- zincblende BeTe: PBEsol calculated band gap 1.83 eV; vs measured: band gap = 2.8 eV (indirect)
- NaOCN in Pmn21, orthorhombic: r2SCAN theoretical density 2.00 g/cc, atomisation energy per atom 5.10 eV atom⁻¹
- La2Pt3Zn14 in R-3m: r2SCAN magnetic moment per atom 0.00 μ_B/atom
- rutile SnO2 in P42/mnm, -1.6% biaxial strain in the (001) plane: PET-MAD-S 1.6 (machine-learned potential) ΔE vs. the undeformed cell 6.338 meV atom⁻¹, avg. in-plane stress (+ = tension) -5.384 GPa
- Ba6CdSn3Nb2O18 in I4/m, tetragonal, carriers: holes: HSE06 (remark: or more) m_h* in the heaviest direction (HSE06) 50 m₀
- double perovskite Cs2BiInBr6 in Fm-3m: r²SCAN+rVV10 electron density-of-states effective mass 0.85 m₀, lightest principal electron mass 0.29 m₀, largest principal value of the conduction-band effective mass tensor 0.29 m₀, vertical energy gap from the conduction band edge to the next band up 0.00 eV, density of states effective mass of holes m_dh 0.06 m₀, m_h* along the lightest direction 0.06 m₀
- ordered Hf0.5Ti0.5Ta2NbC4 in P-1, triclinic: LAK (remark: doubtful: it includes the strain energy of another functional's geometry) energy of mixing ΔE_mix (reference states: TiTa2NbC4 and HfTa2NbC4, both in space group C2/m) 3.500 meV atom⁻¹
- KLu2F7 in Cmmm, orthorhombic: r²SCAN+rVV10 lowest optical phonon frequency at Γ 25 cm-1, wavenumber of the highest vibrational mode at the Brillouin zone center with TO–LO splitting 572 cm-1
- KCuS in Pnma: HSE06 calculated lowest direct bandgap 3.00 eV, theoretical density 2.31 g/cc
- CuCo3Ru4O12 in Im-3, cubic: PBE+U magnetic moment per atom 0.00 μ_B/atom
- Na2LiPO4 in I-4, tetragonal: r²SCAN+rVV10 enthalpy of formation -2.46 eV atom⁻¹
- B4 MgSe, -1% isotropic strain within the (0001) plane: PBE0@PBE calculated minimum direct band gap 4.355 eV; vs measured: unstrained MgSe (zincblende, F-43m): band gap = 4.0 eV
- Sr3OsN3 in P63/m, hexagonal: r2SCAN magnetic moment per atom 0.00 μ_B/atom
- KHgSb in P4/nmm, temperature: 600: PET-MAD, anharmonic (SCPH), on a structure that the potential relaxed and DFT didn't static ω_min in the supercell (SCPH, ML potential, T = 600 K) 11 cm-1, SCPH static frequency of the lowest cell-doubling phonon at 600 K with an MLIP 11 cm-1, static frequency of the lowest-lying zone-centre optic mode at 600 K by SCPH with a machine-learning interatomic potential 26 cm-1, lowest static optical phonon frequency at Γ, if that mode is polar (SCPH, ML potential, 600 K) 26 cm-1, anharmonicity score σ^A with quantum zero-point fluctuations at 600 K from SCPH using an MLIP 0.59, volume at 600 K from SCPH with a machine-learned potential 34.85 Å³ per atom
- Ti2AgCu in P4mm, tetragonal, (110) slab, 6.7-Å-thick slab: PBEsol N(E) within ~0.2 eV of E_F 1.137 states/eV per atom
- BiAsO4 in I-4, tetragonal: PBEsol (remark: without LO-TO splitting) highest Γ-point phonon frequency 814 cm-1
- V2MoO8 in Cm, monoclinic: r2SCAN theoretical density 3.73 g/cc, decomposition energy (negative if stable) 49 meV atom⁻¹, atomisation energy per atom 5.71 eV atom⁻¹
- TaSi2 in Cmcm, orthorhombic: r²SCAN+rVV10 enthalpy of formation -0.27 eV atom⁻¹; vs measured: TaSi2 (hexagonal, P6222): formation enthalpy = -119.3 kJ/mol
- Ge, under 4.5 GPa: GFN1-xTB (tight binding) N(E) within ~0.2 eV of E_F 0.036 states/eV per atom
- Lu4ReTe2 in P4/mmm, tetragonal: r²SCAN+rVV10 magnetic moment per atom 0.00 μ_B/atom
- Pt3SSe3Te2 in P3m1, trigonal, V(Pt)× (next to 6 Se), 36-atom simulation cell: LDA N(E) within ~0.4 eV of E_F 0.388 states/eV per atom
- Ca2Pb in Fm-3m: PBEsol enthalpy of formation -0.55 eV atom⁻¹; vs measured: Ca2Pb (orthorhombic, Pnma): formation enthalpy = -209.2 kJ/mol (298 K)
- LaZnSn in P63/mmc, hexagonal: r2SCAN theoretical density 6.80 g/cc, decomposition energy (negative if stable) -90 meV atom⁻¹, atomisation energy per atom 3.66 eV atom⁻¹, density of states at the Fermi level 0.15 per eV per atom
- HfRu2P2 in I4/mmm, tetragonal: PBE theoretical density 9.99 g/cc, decomposition energy (negative if stable) 92 meV atom⁻¹, atomisation energy per atom 6.16 eV atom⁻¹, density of states at the Fermi level 0.35 per eV per atom